Zr3SeS in Cmcm / r2SCAN+rVV10 (remark: doubtful: it includes the strain energy of another functional's geometry) / mixing energy relative to Zr3Se2 and Zr3S2 in the I4/mmm structure: 16.01 meV/atom